compound	symmetry	method	remark	ω_max(Γ) [1/cm]
CdAg2S2	P-3m1, no. 164	PET-OMat-S (machine-learned potential)	without LO-TO splitting	230